[BEEF-vdW] MgCdZn2Se4 (I-42m): conventional cell volume = 421.8 Å³, number of atoms in the cell = 16, volume per atom = 26.36 Å³
[SevenNet-l3i5 (machine-learned potential)] Hg3Al3Sb3SO2 (Cm): conventional cell volume (Z = 2) = 654.7 Å³, volume per atom = 27.28 Å³
[DFT (r2SCAN)] W3Mo (Pm-3n): conventional cell volume (8 atoms) = 128.6 Å³
[DFT (PBEsol)] CoNiB2 (Pmn21): conventional cell volume (Z = 2) = 61.61 Å³
[MACE-MPA-0 (machine-learned potential)] Sc2GeTe (P63/mmc): conventional cell volume = 187.2 Å³, number of atoms in the cell = 8
[PET-MAD-S 1.6 (machine-learned potential)] Ba2GeNAs (P21/m): conventional cell volume = 266.7 Å³, number of atoms in the cell = 10
[DFT (r2SCAN)] ScAgSn2 (P4/mmm): conventional cell volume = 86.36 Å³, number of formula units Z = 1, volume per atom = 21.59 Å³
[hybrid DFT (HSE06)] SrLaPS (R3m): conventional cell volume (hexagonal axes, 12 atoms) = 334.6 Å³, volume per atom = 27.89 Å³